Cu4 Nb1 Ni15 in P4/mmm by r2SCAN -> nearest neighbours (Ni–Cu) 2.46 Å, nearest neighbours (Ni–Ni) 2.47 Å, nearest neighbours (Nb–Ni) 2.51 Å